Calculated properties

r²SCAN with HSE06 band edges gives a missing indium atom in AgInO8S2 (space group No. 12) (at the defect's most favorable μ limit) (remark: further charges may be stable) a defect formation energy at mid-gap of 0.90 eV.
r²SCAN+rVV10 gives Ag(100)/Ba3P14(011) (remark: this method failed a lab check: work of separation) a work of separation W_sep of 0.505 J/m2.
HSE predicts that Ti2RhIrSb2 (space group Pm) has a theoretical bandgap energy of 1.59 eV.
r²SCAN predicts that La2Mg6Sn3 (space group P-62m) has a K0 of 49 GPa.
r²SCAN predicts that AlNaP3Sr2 (space group No. 12) has a number of 3p electrons per aluminum atom in filled states of 1.9, a number of 3p electrons per phosphorus atom in filled states of 4.5 and a normalized first moment of the occupied P 3p projected density of states about the VBM of -2.30 eV.
HSE gives Ga2NiO4 (space group No. 8) a magnitude of the largest Ni magnetic moment within atomic spheres of 1.70 Bohr magnetons.
r²SCAN+U predicts that Co2GaLi3O6 (space group No. 164) has a volume per atom of 8.2 Å3/atom.
r²SCAN gives BaNi2Zn (space group Pmma) an interband part of Im ε(ω) at a photon energy of 0.5 eV of 29, an interband part of Im ε(ω) at a photon energy of 0.75 eV of 28, an interband part of Im ε(ω) at a photon energy of 1 eV of 27, an interband part of Im ε(ω) at a photon energy of 1.25 eV of 21, an interband part of Im ε(ω) at a photon energy of 1.5 eV of 20 and an interband part of Im ε(ω) at a photon energy of 2 eV of 16.
r²SCAN with HSE06 band edges gives Li on Sr's site in Sr2NdTaO6 (space group P21/c) (remark: 4f levels left out) an acceptor ionization energy (0/−) of 1.05 eV and a (0/−) defect level below the bottom of the conduction band of 4.22 eV.
DD-RSH-CAM gives erbium incorporated on the indium sublattice in GaInO4Zn (space group No. 160) an emission linewidth at 300 K for electron capture by the +1 charge state of 0.67 eV.
r²SCAN gives Ca3Pd4As4 (space group Immm) a theoretical bandgap energy of 0.00 eV.
r²SCAN, harmonic gives YSi3 (space group Cmcm) a r2SCAN wavenumber of the lowest Γ-point optical phonon (negative when imaginary) of 28 cm^-1, a highest optical phonon frequency at the Gamma point calculated with r2SCAN without LO/TO splitting of 455 cm^-1, a lowest cell-doubling phonon frequency (r2SCAN, negative if imaginary) of -67 cm^-1, a wavenumber of the largest imaginary mode at the r²SCAN level (written as negative, 0 if absent) of -67 cm^-1 and a phonon cutoff frequency from r2SCAN of 457 cm^-1.
r²SCAN gives CuGaSe3Ti (space group No. 63) a ΔEf of -0.71 eV/atom.
r²SCAN+rVV10 predicts that non-crystalline Si–N–H (40 at.% Si, 35 at.% N and 25 at.% H, density 2.355 g/cm³) (remark: a learned potential made the glass) has a Young's modulus of 130 GPa, an average bond length d_avg of 1.826 Å, a ΔEf of -0.621 eV/atom and a scalar pressure of -1.5 GPa.
rev-vdW-DF2 predicts that S3Sb4 (space group No. 166) ((0001) biaxial strain, ε = -0.5%) has a density of states within about 0.4 eV of the Fermi energy of 0.132 states/eV per atom, an E_strain of 0.362 meV per atom and a ⟨σ∥⟩ (tension positive) of -0.447 GPa.
r²SCAN predicts that SbTi3 (space group No. 63) has a 44 component of the elastic stiffness tensor in Voigt notation of 38.9 GPa, a 55 component of the elastic stiffness tensor in Voigt notation of 61.3 GPa and a 66 component of the elastic stiffness tensor in Voigt notation of 49.7 GPa.
WC predicts that Cl4CsTlZn (space group No. 107) has a theoretical bandgap energy of 3.30 eV.
r²SCAN predicts that BaNa2O14Si4Ti2 (space group No. 46) (remark: signs depend on the cell's orientation) has a d33 coefficient for second-harmonic generation of -5.83 pm/V, a d31 coefficient for second-harmonic generation of -2.68 pm/V and a d32 coefficient for second-harmonic generation of -2.35 pm/V.
r²SCAN gives O6Sc2Se (space group No. 150) (at a temperature of 600 K) a wavenumber below which modes carry 50% of the heat in a polycrystal with 100 nm grains of 77 cm^-1 and a wavenumber below which modes carry 90% of the heat in a polycrystal with 100 nm grains of 232 cm^-1.
r²SCAN+SOC gives B2CaIr2 (space group No. 70) (remark: The undoped crystal's own electrons and holes change the coefficient by 10 μV/K or more up to 10²¹ per cm³ at 300 K, up to 10²¹ at 600 K and up to 10²¹ at 900 K, and the second set's often at heavier doping and lower temperature too. Those values hang on the overlap, and on giving electrons and holes the same relaxation time. r2SCAN can close a real gap. HSE06 gives these bands no gap) an intrinsic σ/τ along c at 300 K of 73 ×10¹⁸ per Ω m s, an intrinsic σ/τ along c at 600 K of 77 ×10¹⁸ per Ω m s and an intrinsic σ/τ along c at 900 K of 84 ×10¹⁸ per Ω m s.
r²SCAN with HSE06 band edges predicts that lithium incorporated on the calcium sublattice in PbCl2-type CaF2 has a zero-phonon line for electron capture in charge state 0 of 8.79 eV, a reorganization energy for electron capture by the q = 0 defect of 3.07 eV, an average phonon energy ⟨ħω⟩ for electron trapping at a defect of charge 0 of 52 meV, a S (Huang–Rhys, lower bound) for e⁻ capture at q = 0 of 59.5, a classical barrier height Eb for radiationless electron capture at defect charge 0 of 2.67 eV and an emission maximum assuming radiative electron capture by a center of charge 0 of 5.72 eV.
r²SCAN predicts that a (01-11)-oriented surface of Ba5O14V5 (space group No. 164) (remark: may be polar) has a γ_surf of 0.91 J/m2.
r²SCAN+rVV10 gives Y3MgIn4Te8 (space group R-3m) a density of states at the Fermi energy including spin-orbit interaction of 0.21 per eV per atom.
r²SCAN predicts that Ag2AuF (space group No. 160) has a plasma frequency ωp of 5.85 eV, a vF,rms of 11.5 ×10⁵ m/s, a ρλ of 16.9 ×10⁻¹⁶ Ω m², a minimum plasma energy ħω_p of 2.48 eV, an ωp,max of 6.95 eV and a ρλ along the most favorable axis of 12.2 ×10⁻¹⁶ Ω m².